Calculated properties

formula, symmetry, system, theory, result
LaPd4As2, "P4_2/mnm, #136", -, r2SCAN, bulk modulus 136 GPa
VRuIr2, "P4/mmm, #123", -, r2SCAN, absorption of a small sphere in water (400 to 700 nm) 6.1 μm²/μm³; absorption of a small sphere in water (700 to 1350 nm) 2.4 μm²/μm³
C15H10O3, "Cc, #9", -, r2SCAN+rVV10, mean electron mass 7.50 m_e
double perovskite Sr2AlTaO6, -, -, LDA, energy of formation -3.48 eV/atom
Cs2Pb(OH)6, "R-3, #148", -, r2SCAN, mean Bader basin volume (Cs) 33.6 Å³; mean Bader basin volume (Pb) 14.1 Å³; mean Bader basin volume (O) 17.2 Å³; mean Bader basin volume (H) 2.5 Å³
GaAlSeS, P-3m1, "sheet, 2 layers", HSE06+D3, surface electron affinity 4.19 eV
BaCoF5, "C2/m, #12", -, r2SCAN+U, quadrupole coupling size (Co) 146 MHz; highest NQR line (Co) 30.1 MHz
Sr2Np2O7, "P2_1/m, #11", -, r2SCAN, volume 15.5 Å³/atom